First-principles data

| compound | space group | method | calculated fundamental gap at the DD-RSH-CAM level [eV] |
|---|---|---|---|
| magnesium zinc oxide Mg3ZnO4 | No. 221 | DD-RSH-CAM | 6.17 |